Simulation summary

BaCa6Sr5 (space group #71) was studied in r2SCAN meta-GGA, where its energy of formation equals 0.03 eV/atom.

Within r²SCAN+U+rVV10, Cs2CuHgBr6 (space group I4/mmm) is found to have a largest spin moment within a sphere of 0.42 μB.

CuRbSe (space group #62) was studied in DFT (PBEsol), where its energy of formation equals -0.64 eV/atom.

Within PBE0, the complex formed by N at the O position and Ta at the Sn position (N_O–Ta_Sn) in rutile O2Sn (space group #136) (remark: N_O–Ta_Sn(+6) may not be converged; the host may rearrange around N_O–Ta_Sn(+6)) is found to have a transition level above valence band (+6/+1) of 1.00 eV.

β-Al0.75Ga1.25O3/β-Al1.5In0.25Ga0.25O3 on β-Al1.25Ga0.75O3(001) was studied in a dielectric-dependent hybrid+SOC (remark: this method failed a lab check: barrier for holes), where its hole barrier from the first layer into the second equals 0.140 eV.

Within DFT (PBEsol), PPdSr (space group #187) is found to have a bulk modulus of 83 GPa.

Within DFT (PBEsol), a (11-20)-oriented surface of Co4Ni2Pt (space group #160) (slab thickness = 6.4 Å) (remark: doubtful: the cell isn't fully relaxed) is found to have a work function of 4.73 eV.

AgRh2Zn3 (space group #65) was studied in r2SCAN meta-GGA, where its absorption of a small sphere in water (400 to 700 nm) equals 20 μm²/μm³ and its absorption of a small sphere in water (700 to 1350 nm) equals 5.1 μm²/μm³.

At3Cu2 (space group #44) was studied in r²SCAN+rVV10, where its interband ε2 (3 eV) equals 0.55 and its interband ε2 (5 eV) equals 8.4.

KLiLu2O4 (space group #160) (compare: mixture) was studied in LDA against the same mixture relaxed again, where its energy in LDA above the mixture of its competing phases equals 43 meV per atom.

LaPtSi (space group I41md) (-0.5% biaxial strain in the (001) plane) was studied in r2SCAN meta-GGA, where its density of states within about 0.2 eV of the Fermi level equals 0.589 states/eV per atom, its energy relative to the unstrained cell equals 0.564 meV/atom and its mean in-plane stress, positive in tension equals -0.785 GPa.

Within HSE06+D3(BJ), Al4S4SeTe (space group #8) is found to have a volume of 21.0 Å³/atom.

C2HK5N4 (space group #130) was studied in r2SCAN meta-GGA, where its r2SCAN gap without the coupling equals 4.53 eV.

6-MnP4 (space group P-1) was studied in r²SCAN+SOC (remark: The undoped crystal's own electrons and holes change the coefficient by 10 μV/K or more up to 10¹⁸ per cm³ at 600 K and up to 10¹⁹ at 900 K, and the second set's often at heavier doping and lower temperature too. Those values hang on the gap, and on giving electrons and holes the same relaxation time. r2SCAN usually makes a gap too narrow), where its undoped Seebeck coefficient with scattering by density of states (600 K) equals 378 μV/K and its undoped Seebeck coefficient with scattering by density of states (900 K) equals 217 μV/K.

Within r2SCAN meta-GGA, BeS (space group #186) is found to have an electrons per atom (filled shells, S 3p) of 4.5 and a band centre from the valence band top (filled shells, S 3p) of -2.75 eV.

Ba3La5Ga12 (space group P-6m2) was studied in r²SCAN+rVV10, where its volume equals 28.3 Å³/atom.